1. KSrCrO4 (Pnma): r²SCAN+U shifted to the HSE06 gap static refractive index n(0) 1.87, electronic dielectric constant 3.50, n(589 nm) 1.96, Δn (long-wavelength limit) 0.013, birefringence at 589 nm 0.060, optical absorption edge at 1 μm⁻¹ (direct transitions only) 2.24 eV
2. Cu<sub>2</sub>BeSiSe<sub>4</sub> (I-42m): r2SCAN meta-GGA (remark: without LO-TO splitting) top zone-centre optical mode 506 cm⁻¹
3. monoclinic C9H4BrNS3 (C2/c, no. 15): r²SCAN+rVV10 N-site V<sub>zz</sub> -7.31 ×10²¹ V/m², EFG asymmetry parameter η at the N site 0.56, absolute value of the nuclear quadrupole coupling constant of nitrogen 3.61 MHz, highest NQR transition frequency for N 3.21 MHz, Br-site V<sub>zz</sub> 80.3 ×10²¹ V/m², EFG asymmetry parameter η at the Br site 0.08
4. Ba<sub>4</sub>In<sub>6</sub>Bi<sub>7</sub> (Im-3m): r²SCAN+rVV10 C<sub>abs</sub>/V of a small sphere in water (400–700 nm) 14 μm²/μm³, C<sub>abs</sub>/V of a small sphere in water (700–1350 nm) 4.6 μm²/μm³
5. Rb<sub>2</sub>CuTe<sub>2</sub> (C2/m): r²SCAN+rVV10 computed E<sub>g</sub> 0.00 eV
6. CdAlSbSe (R3m), 300 K: r²SCAN+rVV10 κ<sub>L</sub> 8.8 W/(m K), κ<sub>L</sub> (isotopically pure) 9.0 W/(m K), κ<sub>lat</sub> (grain size 100 nm) 4.5 W/(m K), phonon thermal diffusivity 6.5 mm²/s, constant-volume heat capacity 1.35 MJ/(m³ K), heat-capacity-weighted anharmonic linewidth (% of frequency) 1.1
7. Ru<sub>4</sub>Ni<sub>5</sub> (I4/mmm): HSE06 hybrid DFT B<sub>0</sub> 266 GPa
8. diamond cubic Si (Fd-3m), Pt<sub>Si</sub>-O<sub>i</sub> complex: r2SCAN meta-GGA E<sub>b</sub> (energy cost of separating the pair) for Pt<sub>Si</sub><sup>•</sup> + O<sub>i</sub><sup>×</sup> → (Pt<sub>Si</sub>-O<sub>i</sub>)<sup>•</sup> 0.31 eV, E<sub>b</sub> (energy cost of separating the pair) for Pt<sub>Si</sub><sup>×</sup> + O<sub>i</sub><sup>×</sup> → (Pt<sub>Si</sub>-O<sub>i</sub>)<sup>×</sup> 0.58 eV, E<sub>b</sub> (energy cost of separating the pair) for Pt<sub>Si</sub>′ + O<sub>i</sub><sup>×</sup> → (Pt<sub>Si</sub>-O<sub>i</sub>)′ 0.50 eV
9. Ba<sub>2</sub>LaTeO<sub>6</sub> (C2/m): r2SCAN meta-GGA ρλ along the worst axis 44.2 ×10⁻¹⁶ Ω m², spin polarization of the current -4 %
10. LaRhSi (Pnma): r2SCAN meta-GGA Si-site V<sub>zz</sub> -2.42 ×10²¹ V/m², EFG asymmetry parameter η at the Si site 0.24
11. La<sub>2</sub>AgP<sub>2</sub>O (C2/m), conduction electrons: r²SCAN + SOC (remark: The undoped crystal's own electrons and holes change the coefficient by 10 μV/K or more up to 10¹⁹ per cm³ at 600 K and up to 10²⁰ at 900 K, and the second set's often at heavier doping and lower temperature too. Those values, of which some even have their sign reversed, hang on the gap, and on giving electrons and holes the same relaxation time. r2SCAN usually makes a gap too narrow. HSE06 gives these bands a gap of 0.57 eV) Seebeck coefficient S at T = 600 K and doping concentration 1e+18 cm⁻³ -78 μV K⁻¹, Seebeck coefficient S at T = 600 K and doping concentration 1e+19 cm⁻³ -312 μV K⁻¹, Seebeck coefficient S at T = 600 K and doping concentration 1e+20 cm⁻³ -181 μV K⁻¹, Seebeck coefficient S at T = 600 K and doping concentration 1e+21 cm⁻³ -54 μV K⁻¹
12. Ba<sub>4</sub>Bi<sub>2</sub>O (I4mm), point defect V<sub>Bi</sub>, 2a site at x = 0, y = 0, z = 0.53, growth conditions giving the lowest defect formation energy: r²SCAN+rVV10 with HSE06 band edges formation energy at the VBM for charge state +3 -0.43 eV, formation energy at the VBM for charge state +2 -0.99 eV, formation energy at the VBM for charge state +1 -0.36 eV, formation energy at the VBM for charge state 0 0.70 eV